Calculated properties

rhombohedral La2 N6 P2 Ti1 (space group R-3m) by DFT (r2SCAN) → electron mass (in the ab plane) 0.94 m_e, electron mass (along c) 2.9 m_e
orthorhombic Ag1 Ca1 S3 Sc1 (space group Cmcm) by DFT (r2SCAN) → electron mass (along a) 0.55 m_e, electron mass (along b) 1.8 m_e, electron mass (along c) 1.9 m_e
tetragonal O4 V1 Zr1 (space group I41md) by r2SCAN+U → electron mass (in the ab plane) 1.7 m_e, electron mass (along c) 1.7 m_e
orthorhombic B1 H1 K2 O3 (space group Pnma) by DFT (r2SCAN) → electron mass (along b) 0.48 m_e, electron mass (along a) 0.60 m_e, electron mass (along c) 0.61 m_e
monoclinic Ba1 Ir4 Se8 (space group C2/m) by DFT (r2SCAN) → electron mass (at 6° from c) 0.60 m_e, electron mass (along b) 1.1 m_e, electron mass (at 6° from the normal to the bc plane) 3.3 m_e
C7H14AgF3O3S4Si (space group P21) by r2SCAN+rVV10 → electron mass (along b) 3.3 m_e, electron mass (at 2° from the normal to the bc plane) 9.2 m_e, electron mass (at 2° from c) 18 m_e
monoclinic C2H7BF4N4O (space group P21/c) by r2SCAN+rVV10 → electron mass (along b) 17 m_e, electron mass (along c) 18 m_e
Rb2LiNp3S8 (space group P1) by r2SCAN+rVV10 → electron mass (at 9° from a) 1.2 m_e, electron mass (at 12° from the normal to the ac plane) 7.6 m_e
orthorhombic Mg1 P2 Ra2 (space group Cmc21) by r2SCAN+rVV10 → electron mass (along c) 0.19 m_e, electron mass (along b) 0.23 m_e, electron mass (along a) 0.29 m_e
triclinic Sc1 Se2 (space group P-1) by r2SCAN+rVV10 → electron mass (at 17° from [11−1]) 0.23 m_e, electron mass (at 13° from [101]) 0.78 m_e, electron mass (at 26° from [1−10]) 4.5 m_e
rhombohedral Cr1 I6 K1 Rb2 (space group R-3) by r2SCAN+U+rVV10 → electron mass (in the ab plane) 2.0 m_e, electron mass (along c) 1.4 m_e
C15H18Cl2O3 (space group P-1) by r2SCAN+rVV10 → electron mass (at 32° from a) 2.3 m_e, electron mass (at 14° from the normal to the ac plane) 4.5 m_e, electron mass (at 2° from [10−1]) 11 m_e
tetragonal B7 Mg3 O13 S1 (space group I-4c2) by DFT (r2SCAN) → electron mass (in the ab plane) 7.8 m_e, electron mass (along c) 10 m_e
trigonal ordered CsYSe0.5S1.5 (space group P3m1) by r2SCAN+rVV10 → electron mass (in the ab plane) 0.49 m_e, electron mass (along c) 0.57 m_e
monoclinic Cl1 Cs3 F1 H1 (space group P21/m) by r2SCAN+rVV10 → electron mass (along b) 1.8 m_e, electron mass (at 4° from a) 3.2 m_e, electron mass (at 4° from the normal to the ab plane) 12 m_e
monoclinic C7H6Cu2I2N2 (space group P21/c) by r2SCAN+rVV10 → electron mass (along b) 2.4 m_e, electron mass (at 3° from [101]) 2.6 m_e, electron mass (at 8° from [10−1]) 7.7 m_e